DFT results

When Mg2CdNi3Zn2 [Immm] (on the lattice of Mg2CdPd3Zn2) is calculated with r²SCAN, the mean NN distance is 2.676 Å and the mean Ni-site bond distance (CN = 12) is 2.826 Å. When a self-trapped hole in Hg3Se2Cl2 [I213] is calculated with r²SCAN+rVV10, the self-trapping energy EST is 0.24 eV, the level energy relative to the VBM (E − E_VBM) is 0.97 eV and the distortion energy E_dist is 0.73 eV. In experiments on NiSe2 (Pa-3), the Debye temperature is 297 K (calorimetric, low-temperature limit). When pyrite-type NiSe2 [Pa-3] is calculated with r²SCANh, the ΘD is 367 K. We ran vdW-DF-C09 on ZrSnSe2S2 [P-4] (+0.8% biaxial strain in the (110) plane) and found that its E(ε) − E(0) is 0.468 meV per atom and its average of the two in-plane principal stresses (tension taken as positive) is 0.343 GPa. We ran HSE on BeCdHgTe3 [P3m1] and found that its calculated bandgap energy is 1.23 eV. When MgZnCd5O7 [Cm] is calculated with GGA-PBEsol, the Voigt–Reuss–Hill shear modulus is 21.72 GPa, the aggregate Young's modulus Y (VRH) is 61.16 GPa, the ω_max(Γ) of the simulation cell is 536.3 cm-1, the energy relative to the composition-weighted average of MgZn6O7 and MgCd6O7 in their Imm2 forms is 4.179 meV per atom, the Poisson's ratio (Hill) is 0.408 and the polycrystalline longitudinal sound velocity is 4.768 km s⁻¹. We ran r²SCAN+rVV10 on the BeO(11-20) [P6_3mc]/WC(10-10) [P-6m2] interface (remark: an idealized interface; this method failed its lab check) and found that its inverse interfacial capacitance density at fixed ionic positions is 0.1 m²/F and its ΔEOT (frozen ions) is 0.0 Å. When the neutral gold self-interstitial (Au_i) in Sr3Pd8Au [C2/m] (36-atom cell, from the pure elements) is calculated with SG4 (remark: doubtful: it includes the strain energy of another functional's geometry), the E_form is 1.15 eV. We ran r²SCAN on KCr3Se3 [P6_3/m] and found that its highest phonon frequency ω_max is 285 cm-1, its ⟨ωph⟩ is 157 cm-1, its θD (from mean phonon frequency) is 302 K, its widest gap in the phonon density of states is 19 cm-1, its zero-point vibrational energy is 29.3 meV per atom and its cV(298 K) is 0.382 kJ/(kg K). When Hf2GaN [P6_3/mmc] is calculated with GGA-PBEsol, the formation energy from the elements is -1.23 eV per atom. When GdMoO4F [P21/c] is calculated with r²SCAN, the average vibrational frequency of the gadolinium atoms is 132 cm-1, the average vibrational frequency of the molybdenum atoms is 296 cm-1, the average vibrational frequency of the oxygen atoms is 440 cm-1 and the average vibrational frequency of the fluorine atoms is 271 cm-1. We ran r²SCAN+rVV10 with HSE06 band edges on a Ru2Si(010) [Pnma] contact to CuBS2(101) [I-42d] (remark: this method failed a lab check: a barrier's change between two metals on one substrate) and found that its n-type barrier height is 1.52 eV and its p-type barrier height is 1.22 eV. When B3 MgO is calculated with r²SCAN, the magnetic moment is 0.00 Bohr magnetons per atom. When a (001) slab of HfGa2-type TiAl2 is calculated with r²SCAN, the electron work function is 4.32 eV. We ran r²SCAN on ZnTiO3 [R-3c] and found that its conduction-band effective mass parallel to the ab plane is 1.5 m0 and its electron effective mass along the c axis is 0.98 m0. When Sr2AuZn4Al3 [P-4m2] is calculated with r²SCAN, the small-sphere absorption in water over the 400–700 nm range is 21 μm²/μm³ and the small-sphere absorption in water over the 700–1350 nm range is 5.0 μm²/μm³.